First-principles data

crystal; space group; lab value; theory; result
Sr3In2P4; Pnnm; density 4.28 g/cm³ (orthorhombic, X-ray density); r2SCAN+rVV10; "ΔE_hull 0.0 meV/atom; cohesive energy 3.84 eV atom⁻¹; ρ 4.27 g/cm3"
Ag2MgSnS4; P-42m; -; DFT-r2SCAN; "ΔE_hull 22 meV/atom; cohesive energy 3.47 eV atom⁻¹; ρ 4.24 g/cm3; heat of formation with spin-orbit effects included -0.647 eV atom⁻¹"